## Sc2O3 (space group Pna21)
DFT-r2SCAN results
hole effective mass along b: 4.3 m₀
effective mass of holes in the c direction: 5.0 m₀
effective mass of holes in the a direction: 5.4 m₀

## C16H38Cl2CuN6O8 (space group P-1)
r²SCAN+rVV10 results
effective hole mass mh parallel to [110]: 34 m₀

## Ba4TiAs4 (space group P42/nmc)
r²SCAN+rVV10 results
ab-plane hole mass: 0.81 m₀
effective mass of holes in the c direction: 0.82 m₀

## YBr (space group R-3m)
r²SCAN+rVV10 results
ab-plane hole mass: 4.2 m₀
effective mass of holes in the c direction: 0.94 m₀